Computed values

[GGA-PBEsol] Mo6LaSe6S2 (R-3, No. 148): cell volume (hexagonal axes, Z = 3) = 888.8 Å³
[GGA-PBEsol] Cd3Zn2S5 (Cm): unit cell volume = 447.2 Å³, number of formula units Z = 2
[GGA-PBEsol] SnCs2Cl3I3 (R3m, No. 160): volume of the conventional unit cell (hexagonal axes) = 1036 Å³, number of formula units Z = 3
[LDA] zirconium ditelluride (R-3m, No. 166): cell volume (hexagonal axes, 9 atoms) = 262.5 Å³, volume per atom = 29.17 Å³
[MS-PBEl] Pd2AlGa (P4/mmm): conventional cell volume = 56.96 Å³, number of formula units Z = 1, volume per atom = 14.24 Å³
[LDA] Tl3I2Br (P-6m2): unit cell volume (Z = 1) = 224.0 Å³
[revPBE] tetragonal lead titanate (P4mm, No. 99): conventional cell volume (Z = 1) = 73.53 Å³
[r²SCAN] Tl2SiSe3 (P-1, No. 2): unit-cell volume (Z = 2) = 360.1 Å³
[HSE06+D3] CsAg2As (I41/amd): cell volume V = 534.7 Å³, number of formula units Z = 4
[r²SCAN] Al2TiSi (I4/mmm, No. 139): cell volume (8 atoms) = 118.6 Å³
[GGA-PBEsol] Hf3ScBi2 (P-4m2): unit-cell volume = 138.7 Å³, number of atoms in the cell = 6
[r²SCAN] W4V8SnHf7O48 (P1, No. 1): conventional cell volume (68 atoms) = 1177 Å³
[PET-OMAD-S (machine-learned potential)] Hg3CdS4 (P-43m, No. 215): conventional cell volume = 201.3 Å³, number of formula units Z = 1
[PBE+D3] inverse spinel copper ferrite (Imma, No. 74) (remark: D3 may have made this false): volume of the conventional unit cell = 292.0 Å³, number of atoms in the cell = 28
[rMS-RPBEl] hafnium monosilicide (Cmcm, No. 63): conventional cell volume = 135.2 Å³, number of formula units Z = 4
[GGA-PBE] IrWO4 (P-42_1m, No. 113): volume of the unit cell = 136.4 Å³, number of atoms in the cell = 12
[GGA-PBE] spessartine garnet Al2Mn3Si3O12: conventional cell volume (Z = 8) = 1613 Å³, volume per atom = 10.08 Å³
[r²SCAN] AlAg12Mg3 (P4/mmm, No. 123): volume of the unit cell (Z = 1) = 276.3 Å³
[r²SCAN] ordered InAs0.5P0.5 (P-4m2, No. 115): volume of the unit cell = 108.3 Å³, number of atoms in the cell = 4, volume per atom = 27.08 Å³
[r2SCAN+D3(BJ)] K3Lu3Se2S4 (C2/m): unit cell volume (Z = 2) = 613.6 Å³
[PET-MAD-S 1.6 (machine-learned potential)] Al2Ga2NAs3 (R3m, No. 160): volume of the unit cell (hexagonal axes) = 476.8 Å³, number of formula units Z = 3
[GGA-PBEsol] SrFe2TiO6 (P4/mmm) (remark: doubtful): unit cell volume (10 atoms) = 101.1 Å³
[vdW-DF2] SnGaAgSc (Pmmm, No. 47): cell volume = 88.21 Å³, number of formula units Z = 1
[MACE-MPA-0 (machine-learned potential)] HfZr2Ru3 (P4/mmm): volume of the conventional unit cell = 104.5 Å³, number of formula units Z = 1